With r²SCAN+rVV10, we obtain for a (131)-oriented surface of monoclinic Sc₆GaTe₃S₂ (C2/m) a surface energy γ of 0.73 J/m2.
With r²SCAN, we obtain for hexagonal Mg₆PtGa₂ (P-62m) a shear modulus G of 32.8 GPa, an E of 82.4 GPa, a Poisson's ratio of 0.26, a volumetric mass density of 4.65 g/cm3, a bulk modulus (K) of 54.7 GPa and a universal elastic anisotropy (AU) of 0.59.
Calculations on Mg3In2N4 (Pna21) (no spin) with r²SCAN yield a computed electronic band gap of 1.05 eV.
Calculations on monoclinic Cu₂In₂Sn (C2/c) with r²SCAN yield an electric field gradient Vzz at Cu of 1.49 ×10²¹ V/m², a η of the EFG at Cu of 0.82, an absolute value of eQV_zz/h at the copper nucleus of 7.90 MHz, a highest Cu NQR frequency of 4.38 MHz, an electric field gradient Vzz at In of -17.3 ×10²¹ V/m² and a η of the EFG at In of 0.75.
Calculations on monoclinic Ca₃Mn₂Si₄O₁₄ (C2/c) with r²SCAN+U yield an atomic volume of 11.8 Å^3/atom.
With r²SCAN+rVV10, we obtain for tetragonal ordered Mg₀.₅Zn₀.₅Se (P-4m2) a rate of change of the band gap with pressure of 69.8 meV/GPa, a computed slope of Eg versus the natural logarithm of volume of -4.08 eV, a computed hydrostatic deformation potential of the lowest direct gap (dE/d ln V) of -4.08 eV and a bulk modulus (K) of 58.5 GPa.
Calculations on monoclinic K₄Na₂Si₆O₁₅ (C2/c) with r²SCAN yield an electron effective mass along b of 0.50 m0, an electron mass in a direction 9° away from the perpendicular to the b–c plane of 0.52 m0 and a me* at 9° from c of 0.54 m0.
Calculations on alpha-cobalt diiodide with HSE06 yield a computed electronic band gap of 2.69 eV.
With DD-RSH-CAM, we obtain for P on Si's site in bridgmanite (MgSiO3) (Pnma) a transition level ε(+/-) measured from the VBM of 6.80 eV and a transition level ε(+/-) measured down from the CBM of 3.07 eV.
With r²SCAN+rVV10, we obtain for Cu3TaTe3Se (R3m) a computed direct gap Eg^dir of 1.79 eV and a bandgap calculated with spin–orbit coupling (SOC) of 1.16 eV.
Calculations on tetragonal LaIrCuGa₂ (P4/nmm) with r²SCAN yield a Bader volume averaged over La sites of 21.2 Å³, a Bader volume averaged over Ir sites of 21.5 Å³, a Bader volume averaged over Cu sites of 17.4 Å³ and a Bader volume averaged over Ga sites of 16.2 Å³.
With r²SCAN, we obtain for Zr3C2Bi (P63/mmc) a Bader volume averaged over Zr sites of 13.4 Å³, a Bader volume averaged over C sites of 15.3 Å³ and a Bader volume averaged over Bi sites of 30.3 Å³.